First-principles data

compound & space group & method & result \\
\hline
cubic RhZnBa$_2$O$_6$ & No. 225 & r2SCAN & electron density of states mass 1.6 m_e; effective density of conduction states at 300 K 5.1e+19 per cm³; distance to the next conduction band of its spin 0.29 eV; hole mass 2.4 m_e; hole density of states mass 4.0 m_e; effective density of valence states at 300 K 2e+20 per cm³ \\
monoclinic MgTeO$_4$ & No. 13 & r2SCAN & electron density of states mass 0.39 m_e; effective density of conduction states at 300 K 6.2e+18 per cm³; distance to the next conduction band 2.24 eV; hole mass 4.3 m_e; hole density of states mass 5.8 m_e; effective density of valence states at 300 K 3.5e+20 per cm³ \\
orthorhombic uranous-uranic oxide (U$_3$O$_8$) & No. 40 & r2SCAN+U & electron density of states mass 31 m_e; effective density of conduction states at 300 K 4.3e+21 per cm³; distance to the next conduction band of its spin 0.00 eV; distance to the conduction bottom of the other spin 0.02 eV; hole density of states mass 22 m_e; effective density of valence states at 300 K 2.6e+21 per cm³ \\
cubic cesium hexafluorotitanate(IV) (Cs$_2$TiF$_6$) & No. 225 & r2SCAN & electron density of states mass 33 m_e; effective density of conduction states at 300 K 4.7e+21 per cm³; distance to the next conduction band 0.00 eV; distance to the next valence band 0.00 eV \\
orthorhombic TlNa$_2$Br$_5$ & No. 63 & r2SCAN+rVV10 & electron density of states mass 0.46 m_e; effective density of conduction states at 300 K 7.7e+18 per cm³; distance to the next conduction band 0.60 eV; hole mass 0.76 m_e; hole density of states mass 3.1 m_e; effective density of valence states at 300 K 1.3e+20 per cm³ \\
double perovskite InSr$_2$SbO$_6$ & - & r2SCAN & electron density of states mass 0.38 m_e; effective density of conduction states at 300 K 5.8e+18 per cm³; distance to the next conduction band 2.72 eV; hole mass 2.4 m_e; hole density of states mass 4.0 m_e; effective density of valence states at 300 K 2e+20 per cm³ \\
monoclinic K$_6$Br$_5$F & No. 12 & r2SCAN+rVV10 & electron density of states mass 0.41 m_e; effective density of conduction states at 300 K 6.5e+18 per cm³; distance to the next conduction band 1.99 eV; hole mass 3.9 m_e; hole density of states mass 5.1 m_e; effective density of valence states at 300 K 2.9e+20 per cm³ \\
(H3O)2HfF6 & P-3m1 & r2SCAN+rVV10 & electron density of states mass 0.63 m_e; effective density of conduction states at 300 K 1.3e+19 per cm³; distance to the next conduction band 0.64 eV; hole mass 19 m_e; hole density of states mass 32 m_e; effective density of valence states at 300 K 4.6e+21 per cm³ \\
monoclinic SnSmCsS$_3$ & No. 11 & r2SCAN+rVV10 & electron density of states mass 0.92 m_e; effective density of conduction states at 300 K 2.2e+19 per cm³; distance to the next conduction band 0.48 eV; hole mass 1.5 m_e; hole density of states mass 4.5 m_e; effective density of valence states at 300 K 2.4e+20 per cm³ \\
trigonal SnCrLiCl$_6$ & No. 163 & r2SCAN+U & electron density of states mass 4.3 m_e; effective density of conduction states at 300 K 2.2e+20 per cm³; distance to the next conduction band of its spin 0.02 eV; hole mass 0.63 m_e; hole density of states mass 0.59 m_e; effective density of valence states at 300 K 1.1e+19 per cm³ \\
Sr2ScGaO5 & Ima2 & r2SCAN & electron density of states mass 0.48 m_e; effective density of conduction states at 300 K 8.3e+18 per cm³; distance to the next conduction band 0.94 eV; hole mass 1.0 m_e; hole density of states mass 2.3 m_e; effective density of valence states at 300 K 8.7e+19 per cm³ \\
orthorhombic dihydrogen sulfide (H$_2$S) & No. 57 & r2SCAN+rVV10 & electron density of states mass 1.2 m_e; effective density of conduction states at 300 K 3.1e+19 per cm³; distance to the next conduction band 0.10 eV; hole mass 2.7 m_e; hole density of states mass 4.7 m_e; effective density of valence states at 300 K 2.6e+20 per cm³ \\
Rb2CuVS4 & Fddd & r2SCAN+rVV10 & electron density of states mass 5.0 m_e; effective density of conduction states at 300 K 2.8e+20 per cm³; distance to the next conduction band 0.00 eV; hole mass 2.2 m_e; hole density of states mass 6.1 m_e; effective density of valence states at 300 K 3.8e+20 per cm³ \\
cubic caesium silver bismuth chloride & - & r2SCAN+rVV10 & electron density of states mass 0.98 m_e; effective density of conduction states at 300 K 2.5e+19 per cm³; distance to the next conduction band 1.74 eV; hole mass 0.46 m_e; hole density of states mass 1.2 m_e; effective density of valence states at 300 K 3.2e+19 per cm³ \\
orthorhombic Cu$_3$YPb$_2$Sr$_2$O$_8$ & No. 53 & r2SCAN & electron density of states mass 1.5 m_e; effective density of conduction states at 300 K 4.6e+19 per cm³; distance to the next conduction band of its spin 0.00 eV; hole mass 0.60 m_e; hole density of states mass 2.0 m_e; effective density of valence states at 300 K 7e+19 per cm³ \\
beta-dimagnesium silicate & - & r2SCAN & electron density of states mass 0.41 m_e; effective density of conduction states at 300 K 6.5e+18 per cm³; distance to the next conduction band 2.34 eV; hole mass 2.6 m_e; hole density of states mass 9.7 m_e; effective density of valence states at 300 K 7.5e+20 per cm³ \\
rhombohedral AlTiV$_{2}$O$_{6}$ & R3, No. 146 & r2SCAN+U & electron density of states mass 9.6 m_e; effective density of conduction states at 300 K 7.4e+20 per cm³; distance to the next conduction band of its spin 0.39 eV; hole mass 10 m_e; hole density of states mass 9.0 m_e; effective density of valence states at 300 K 6.7e+20 per cm³ \\
tetragonal indium orthophosphate (InPO$_4$) & No. 141 & r2SCAN & electron density of states mass 0.37 m_e; effective density of conduction states at 300 K 5.6e+18 per cm³; distance to the next conduction band 1.67 eV; hole mass 3.5 m_e; hole density of states mass 5.1 m_e; effective density of valence states at 300 K 2.9e+20 per cm³ \\
tetragonal LaBa$_2$NaF$_8$ & No. 119 & r2SCAN & electron density of states mass 23 m_e; effective density of conduction states at 300 K 2.7e+21 per cm³; distance to the next conduction band 0.01 eV; hole mass 8.8 m_e; hole density of states mass 17 m_e; effective density of valence states at 300 K 1.8e+21 per cm³ \\
triclinic AgHgBF$_6$ & No. 1 & r2SCAN+rVV10 & electron density of states mass 0.80 m_e; effective density of conduction states at 300 K 1.8e+19 per cm³; distance to the next conduction band 3.51 eV; hole mass 37 m_e; hole density of states mass 26 m_e; effective density of valence states at 300 K 3.4e+21 per cm³ \\
monoclinic ordered TlIn$_{0.5}$Al$_{0.5}$Se$_2$ & No. 5 & r2SCAN+rVV10 & electron density of states mass 1.8 m_e; effective density of conduction states at 300 K 6e+19 per cm³; distance to the next conduction band 0.46 eV; hole mass 0.68 m_e; hole density of states mass 1.1 m_e; effective density of valence states at 300 K 2.7e+19 per cm³ \\
LiP4N7 & Pmn21 & r2SCAN & electron density of states mass 5.9 m_e; effective density of conduction states at 300 K 3.6e+20 per cm³; distance to the next conduction band 0.00 eV; hole mass 3.7 m_e; hole density of states mass 7.2 m_e; effective density of valence states at 300 K 4.8e+20 per cm³ \\
rhombohedral PaMg$_3$Rb$_2$F$_{12}$ & No. 166 & r2SCAN & electron density of states mass 33 m_e; effective density of conduction states at 300 K 4.9e+21 per cm³; distance to the next conduction band of its spin 0.00 eV; distance to the conduction bottom of the other spin 0.58 eV; hole density of states mass 26 m_e; effective density of valence states at 300 K 3.4e+21 per cm³ \\
monoclinic TiMg$_3$BaN$_4$ & No. 8 & r2SCAN & electron density of states mass 4.0 m_e; effective density of conduction states at 300 K 2e+20 per cm³; distance to the next conduction band 0.07 eV; hole mass 1.7 m_e; hole density of states mass 2.8 m_e; effective density of valence states at 300 K 1.2e+20 per cm³ \\
orthorhombic CdGdRbS$_3$ & No. 63 & r2SCAN+rVV10 & electron density of states mass 19 m_e; effective density of conduction states at 300 K 2.1e+21 per cm³; distance to the next conduction band of its spin 0.00 eV; hole mass 1.7 m_e; hole density of states mass 3.0 m_e; effective density of valence states at 300 K 1.3e+20 per cm³ \\
C3H3CsN2O3S & P21/c & r2SCAN+rVV10 & electron density of states mass 4.9 m_e; effective density of conduction states at 300 K 2.7e+20 per cm³; distance to the next conduction band 0.11 eV; hole density of states mass 25 m_e; effective density of valence states at 300 K 3.1e+21 per cm³; distance to the next valence band 0.00 eV \\
orthorhombic Nb$_3$La$_2$O$_8$S$_2$ & No. 58 & r2SCAN & electron density of states mass 1.9 m_e; effective density of conduction states at 300 K 6.4e+19 per cm³; distance to the next conduction band 0.00 eV; hole mass 11 m_e; hole density of states mass 11 m_e; effective density of valence states at 300 K 9e+20 per cm³ \\
monoclinic CrTl$_3$Se$_3$ & No. 11 & r2SCAN+rVV10 & electron density of states mass 0.44 m_e; effective density of conduction states at 300 K 7.3e+18 per cm³; distance to the next conduction band of its spin 0.00 eV; hole mass 0.35 m_e; hole density of states mass 0.76 m_e; effective density of valence states at 300 K 1.7e+19 per cm³ \\
monoclinic AlCsS$_3$ & No. 9 & r2SCAN+rVV10 & electron density of states mass 4.3 m_e; effective density of conduction states at 300 K 2.2e+20 per cm³; distance to the next conduction band 0.02 eV; hole mass 2.1 m_e; hole density of states mass 2.0 m_e; effective density of valence states at 300 K 7.3e+19 per cm³ \\
Cs2LiUCl6 & Fm-3m & r2SCAN+U & electron density of states mass 2.8 m_e; effective density of conduction states at 300 K 1.2e+20 per cm³; distance to the next conduction band of its spin 0.00 eV; distance to the conduction bottom of the other spin 0.55 eV; hole density of states mass 21 m_e; effective density of valence states at 300 K 2.4e+21 per cm³ \\
orthorhombic ordered Cs$_{0.5}$Rb$_{1.5}$Se & No. 26 & r2SCAN+rVV10 & electron density of states mass 0.29 m_e; effective density of conduction states at 300 K 3.9e+18 per cm³; distance to the next conduction band 0.93 eV; hole mass 2.8 m_e; hole density of states mass 2.9 m_e; effective density of valence states at 300 K 1.2e+20 per cm³ \\
tetragonal MoTiRb$_2$N$_4$ & No. 82 & r2SCAN & electron density of states mass 0.94 m_e; effective density of conduction states at 300 K 2.3e+19 per cm³; distance to the next conduction band 0.44 eV; hole mass 0.88 m_e; hole density of states mass 1.6 m_e; effective density of valence states at 300 K 4.9e+19 per cm³ \\